Calculated properties

cubic Ta₁₅W (Pm3̄m) by DFT-r2SCAN -> interband contribution to ε2 at 0.5 eV 21, interband contribution to ε2 at 0.75 eV 8.5, interband contribution to ε2 at 1 eV 6.3, interband contribution to ε2 at 1.25 eV 7.0, interband contribution to ε2 at 1.5 eV 7.0, interband contribution to ε2 at 2 eV 6.9
cubic La₄Pd₁₂As (Im3̄m) by DFT-r2SCAN -> interband contribution to ε2 at 3 eV 16, interband contribution to ε2 at 5 eV 9.8
Ca4MgPd5 (P4/mmm) by DFT-r2SCAN -> interband contribution to ε2 at 0.5 eV 52, interband contribution to ε2 at 0.75 eV 53, interband contribution to ε2 at 1 eV 43, interband contribution to ε2 at 1.25 eV 19, interband contribution to ε2 at 1.5 eV 11, interband contribution to ε2 at 2 eV 6.9
BaLa3Se4 (Cmmm) by r²SCAN+rVV10 -> interband contribution to ε2 at 0.5 eV 10, interband contribution to ε2 at 0.75 eV 2.6, interband contribution to ε2 at 1 eV 1.5, interband contribution to ε2 at 1.25 eV 1.3, interband contribution to ε2 at 1.5 eV 1.9, interband contribution to ε2 at 2 eV 3.1
tetragonal Mn₂NiZn (P4mm) by DFT-r2SCAN -> interband contribution to ε2 at 3 eV 19, interband contribution to ε2 at 5 eV 6.4
cubic MgRuRhSb (F4̄3m) by DFT-r2SCAN -> interband contribution to ε2 at 0.5 eV 18, interband contribution to ε2 at 0.75 eV 29, interband contribution to ε2 at 1 eV 26, interband contribution to ε2 at 1.25 eV 21, interband contribution to ε2 at 1.5 eV 20, interband contribution to ε2 at 2 eV 21
AlTa4Se8 (F-43m) by DFT-r2SCAN -> interband contribution to ε2 at 0.5 eV 3.3, interband contribution to ε2 at 0.75 eV 0.48, interband contribution to ε2 at 1 eV 10, interband contribution to ε2 at 1.25 eV 3.3, interband contribution to ε2 at 1.5 eV 0.73, interband contribution to ε2 at 2 eV 7.1
tetragonal Hf₂N (P4₂/mnm) by DFT-r2SCAN -> interband contribution to ε2 at 3 eV 11, interband contribution to ε2 at 5 eV 7.4
BaTe3 (Pmma) by r²SCAN+rVV10 -> interband contribution to ε2 at 0.5 eV 35, interband contribution to ε2 at 0.75 eV 16, interband contribution to ε2 at 1 eV 22, interband contribution to ε2 at 1.25 eV 29, interband contribution to ε2 at 1.5 eV 15, interband contribution to ε2 at 2 eV 8.1
trigonal CaMgPd₂Ge₂ (P3̄m1) by DFT-r2SCAN -> interband contribution to ε2 at 3 eV 5.6, interband contribution to ε2 at 5 eV 6.7
ScPdGa3 (Pm-3m) by DFT-r2SCAN -> interband contribution to ε2 at 3 eV 16, interband contribution to ε2 at 5 eV 8.9
monoclinic La₄Sb₂AsS (P2/m) by r²SCAN+rVV10 -> interband contribution to ε2 at 3 eV 9.0, interband contribution to ε2 at 5 eV 7.6
orthorhombic Sr₂Ag₂Al (Fdd2) by DFT-r2SCAN -> interband contribution to ε2 at 0.5 eV 44, interband contribution to ε2 at 0.75 eV 37, interband contribution to ε2 at 1 eV 37, interband contribution to ε2 at 1.25 eV 28, interband contribution to ε2 at 1.5 eV 25, interband contribution to ε2 at 2 eV 12
orthorhombic VPd₅Pt₆ (Cmmm) by DFT-r2SCAN -> interband contribution to ε2 at 3 eV 12, interband contribution to ε2 at 5 eV 4.5
B1 NdSe by r²SCAN+rVV10 -> interband contribution to ε2 at 0.5 eV 2.2, interband contribution to ε2 at 0.75 eV 1.2, interband contribution to ε2 at 1 eV 1.1, interband contribution to ε2 at 1.25 eV 1.1, interband contribution to ε2 at 1.5 eV 1.1, interband contribution to ε2 at 2 eV 1.1
BaMgAu5Si2 (P4/mmm) by DFT-r2SCAN -> interband contribution to ε2 at 3 eV 8.6, interband contribution to ε2 at 5 eV 4.9